{"compound": "BiCs2SbS4", "space_group": "R3m, rhombohedral", "system": "1 + 1 superlattice", "method": "HSE", "ΔEf [eV per atom]": -0.71}
{"compound": "Ga2ZnS4", "space_group": "P-42m, tetragonal", "method": "r²SCAN", "magnitude of CQ(Ga) [MHz]": 2.00, "highest Ga NQR frequency [MHz]": 1.01, "Vzz at the S nucleus [×10²¹ V/m²]": -10.5, "EFG asymmetry parameter η at the S site": 0.48, "magnitude of CQ(S) [MHz]": 17.6, "highest S NQR frequency [MHz]": 9.15}
{"compound": "PdSr2Ge3", "space_group": "Fmmm, orthorhombic", "method": "r²SCAN", "DOS at the Fermi level [per eV per atom]": 0.36}
{"compound": "SnZnP2O7", "space_group": "P-1, triclinic", "system": "at 300 K", "method": "r²SCAN", "lattice thermal conductivity κL [W/mK]": 1.5, "isotopically pure lattice thermal conductivity [W/mK]": 1.5, "polycrystalline lattice thermal conductivity (100 nm grain size) [W/mK]": 1.2, "thermal diffusivity α (lattice only) [mm²/s]": 0.74, "constant-volume heat capacity [MJ/(m³ K)]": 2.00, "mode-heat-capacity-weighted average anharmonic linewidth as a percentage of frequency": 3.8}
{"compound": "In2AuCu", "space_group": "P4/mmm, tetragonal", "system": "at 10 GPa", "method": "MACE-MPA-0 (machine-learned potential)", "volume per atom [Å3/atom]": 17.6}
{"compound": "anti-Ruddlesden-Popper Ca4Sb2O", "space_group": "I4/mmm, tetragonal", "system": "point defect V_O, in the growth that favours it most", "method": "r²SCAN+rVV10 with HSE06 band edges", "remark": "further charges may be stable", "formation energy (EF = Eg/2) [eV]": -0.11}
{"compound": "KBiZn4O7", "space_group": "P63mc", "method": "r²SCAN", "E_hull [meV atom⁻¹]": 0.0, "cohesive energy per atom [eV per atom]": 3.75, "calculated density [g/cc]": 6.02, "formation enthalpy with spin-orbit coupling [eV per atom]": -1.488}
{"compound": "BaCuGa3", "space_group": "I4mm", "method": "r²SCAN+rVV10", "electronic density of states near the Fermi level (within about 0.2 eV) [states/eV per atom]": 0.390}
{"compound": "FeB-type MnB", "space_group": "Pnma, orthorhombic", "system": "+1.5% biaxial strain in the (010) plane", "method": "DFT-LDA", "electronic density of states near the Fermi level (within about 0.2 eV) [states/eV per atom]": 0.754, "DOS spin polarization near EF [%]": 38.88, "largest single-site spin moment (m_max) [Bohr magnetons]": 1.804}
{"compound": "P4/mbm Nb3B2(100) on I41/a BaAu2O4(101)", "method": "r²SCAN+rVV10 with HSE06 band edges", "remark": "this method failed a lab check: a barrier's change between two metals on one substrate", "Schottky barrier height for electrons [eV]": 1.48, "Schottky barrier height for holes [eV]": 1.53}
{"compound": "Y3Au3Sb4", "space_group": "I-43d", "method": "r²SCAN + SOC", "remark": "The undoped crystal's own electrons and holes change the coefficient by 10 μV/K or more up to 10¹⁸ per cm³ at 600 K and up to 10¹⁹ at 900 K, and the second set's often at heavier doping and lower temperature too. Those values, of which some even have their sign reversed, hang on the gap, and on giving electrons and holes the same relaxation time. r2SCAN usually makes a gap too narrow. HSE06 gives these bands a gap of 0.86 eV", "S_undoped(600 K) [uV/K]": -420, "S_undoped(900 K) [uV/K]": -303}
{"compound": "marcasite-type RuTe2", "system": "n-type carriers", "method": "r²SCAN + SOC", "remark": "The undoped crystal's own electrons and holes change the coefficient by 10 μV/K or more up to 10¹⁹ per cm³ at 600 K and up to 10¹⁹ at 900 K, and the second set's often at heavier doping and lower temperature too. Those values, of which some even have their sign reversed, hang on the gap, and on giving electrons and holes the same relaxation time. r2SCAN usually makes a gap too narrow. HSE06 gives these bands a gap of 0.97 eV", "thermopower at 900 K for a doping level of 1e+18 cm⁻³ [uV/K]": 15, "thermopower at 900 K for a doping level of 1e+19 cm⁻³ [uV/K]": -200, "thermopower at 900 K for a doping level of 1e+20 cm⁻³ [uV/K]": -336, "thermopower at 900 K for a doping level of 1e+21 cm⁻³ [uV/K]": -177}
{"compound": "SnCO3", "space_group": "Pnma, orthorhombic", "method": "r²SCAN+rVV10 shifted to the HSE06 gap", "direct absorption onset at α = 1 μm⁻¹ [eV]": 5.13, "computed E_onset − Eg [eV]": 0.35, "direct absorption onset at α = 10 μm⁻¹ [eV]": 5.17, "589 nm absorption coefficient due to k-conserving transitions [per μm]": 0.00, "theoretical maximum power conversion efficiency of a 0.5 μm thick solar cell from direct absorption [%]": 0.0}
{"compound": "SrCa2O3", "space_group": "P-3m1", "method": "r²SCAN", "Fröhlich coupling constant αh": 3.9, "electron Fröhlich coupling constant": 2.4}
{"compound": "CsBi(CO3)2", "space_group": "C2/c", "method": "r²SCAN", "magnitude of CQ(Bi) [MHz]": 258, "highest Bi NQR frequency [MHz]": 42.9, "Vzz at the C nucleus [×10²¹ V/m²]": 3.70, "EFG asymmetry parameter η at the C site": 0.51}
{"compound": "NiAu2", "space_group": "Cmcm", "method": "r²SCAN", "remark": "doubtful: two programs disagree under PBEsol", "b [Å]": 12.08, "lattice constant c [Å]": 4.078}
{"compound": "LuNaCs2I6", "space_group": "Fm-3m, cubic", "method": "PET-MAD-S 1.6+D3(BJ) (machine-learned potential)", "longitudinal sound velocity vl (polycrystalline) [km s⁻¹]": 2.407, "aggregate shear-wave velocity VS [km s⁻¹]": 1.391, "Debye characteristic temperature from elastic data [K]": 130.8}
{"compound": "Mg7Ba2F18", "space_group": "P-1, triclinic", "method": "r²SCAN", "average QTAIM charge of Ba [e]": 1.76, "average QTAIM charge of Mg [e]": 1.79, "average QTAIM charge of F [e]": -0.89}
{"compound": "Co4La3Si2B2Br", "space_group": "Amm2, orthorhombic", "method": "GGA-PBEsol", "ΔEf [eV per atom]": -0.75}
{"compound": "Li2O", "space_group": "Fm-3m", "system": "Sc substituting for Li, 1 in 32", "method": "MACE-MPA-0 (machine-learned potential)", "ΔE_sub [eV]": -0.29}
{"compound": "β-Ga2O3", "space_group": "C2/m, monoclinic", "system": "Sn_Ga-C_O", "method": "HSE", "remark": "C_O–Sn_Ga(+5) may not be converged", "binding energy of the complex (C_O (q = +4) + Sn_Ga (q = +1) → (C_O–Sn_Ga) (q = +5), positive means attraction) [eV]": -0.99}
{"compound": "SnRuCa", "space_group": "P4/nmm, tetragonal", "method": "r²SCAN", "ΔEf [eV per atom]": -0.45}
{"compound": "ordered BaLaAgSe0.5S2.5", "space_group": "Cm, monoclinic", "method": "r²SCAN", "volume per atom [Å3/atom]": 27.2}
{"compound": "SnLiCl3", "space_group": "P1, triclinic", "method": "WC", "computed Eg^dir [eV]": 3.361}
{"compound": "YOS", "space_group": "Cmce, orthorhombic", "system": "at 300 K", "method": "r²SCAN", "median heat-carrier speed in the most thermally conductive direction [km s⁻¹]": 2.8, "κ-weighted median phonon lifetime for transport along the most conductive direction [ps]": 2.6}
{"compound": "Nb2HfCa2RbCsO10", "space_group": "P21/c, monoclinic", "method": "r²SCAN", "volume per atom [Å3/atom]": 14.6}
{"compound": "CuS3O9", "space_group": "Cc, monoclinic", "method": "HSE", "maximum absolute site-projected moment within Cu spheres [Bohr magnetons]": 0.81}
{"compound": "NiLa3Ge3", "space_group": "C2/m, monoclinic", "method": "r²SCAN", "stiffness coefficient c11 [GPa]": 102, "stiffness coefficient c12 [GPa]": 52.8, "stiffness coefficient c13 [GPa]": 33.8, "stiffness coefficient c22 [GPa]": 119, "stiffness coefficient c23 [GPa]": 46.6, "stiffness coefficient c33 [GPa]": 133}
{"compound": "Bi2TlNa3Se6", "space_group": "C2/m, monoclinic", "method": "r²SCAN+rVV10", "Vzz at the Tl nucleus [×10²¹ V/m²]": -1.34, "EFG asymmetry parameter η at the Tl site": 0.42, "Vzz at the Bi nucleus [×10²¹ V/m²]": 2.49, "EFG asymmetry parameter η at the Bi site": 0.09, "magnitude of CQ(Bi) [MHz]": 25.4, "highest Bi NQR frequency [MHz]": 4.23}
{"compound": "Y6N5", "space_group": "C2/m, monoclinic", "method": "r²SCAN", "number of interstitial electrons per formula unit": 0.70}
{"compound": "amorphous Ge0.39Te0.37Se0.24", "method": "r²SCAN", "remark": "a learned potential made the glass", "zero-frequency dielectric constant": 17.468}
{"compound": "Ca3SiO4Br2", "space_group": "P-1", "system": "holes", "method": "r²SCAN + SOC", "thermopower at 300 K for a doping level of 1e+18 cm⁻³ [uV/K]": 647, "thermopower at 300 K for a doping level of 1e+19 cm⁻³ [uV/K]": 449, "thermopower at 300 K for a doping level of 1e+20 cm⁻³ [uV/K]": 255, "thermopower at 300 K for a doping level of 1e+21 cm⁻³ [uV/K]": 92}